r²SCAN+rVV10 with HSE06 band edges predicts that a strontium substitutional on potassium (SrK) in K₅AuP₂ (potassium gold phosphide) [No. 194] (Wyckoff 4f, x = 1/3, y = 2/3, z = 0.05, chemical potentials most favourable to this defect) has a formation energy with Fermi level at valence band top (charge +1) of -0.40 eV and a formation energy with Fermi level at valence band top (charge 0) of 0.78 eV.